[r2SCAN+rVV10] trigonal Pt3Ag2Au4 (space group P-3m1), (0001) facet: E_vac − EF = 5.35 eV
[r2SCAN+rVV10] monoclinic Ba19In9N9 (space group C2/m), (001) facet, BaN2 termination above In: E_vac − EF = 2.34 eV
[DFT-r2SCAN] tetragonal CaZnBi2 (space group P4/nmm), (100) facet: E_vac − EF = 3.84 eV
[DFT-r2SCAN] Li3Ta12O31 (space group Pm), (100) surface, ending in O over Ta2O2: E_vac − EF = 5.65 eV
[DFT-r2SCAN] orthorhombic Mg6Au (space group Cmcm), (130) facet: E_vac − EF = 3.80 eV
[DFT-r2SCAN] orthorhombic NiIrO4 (space group Cmmm), (110) facet, O termination above O and Ir: E_vac − EF = 7.45 eV
[r2SCAN+rVV10] hexagonal RbHf2TaN4 (space group P-6m2), (0001) facet: E_vac − EF = 2.36 eV
[DFT-r2SCAN] monoclinic Ta8Zn3 (space group C2/m), (001) facet: E_vac − EF = 4.38 eV
[DFT-r2SCAN] cubic MnAg3 (space group Pm-3m), (221) facet: E_vac − EF = 4.19 eV
[DFT-r2SCAN] orthorhombic HfW2B3 (space group Cmcm), (113) facet: E_vac − EF = 4.38 eV
[DFT-r2SCAN] tetragonal Am2CoAl4Ge2 (space group I4/mmm), (001) facet: E_vac − EF = 2.74 eV
[DFT-r2SCAN] NdOs4B4 (space group P42/n), (100) surface, ending in half a plane of Nd over Os: E_vac − EF = 3.54 eV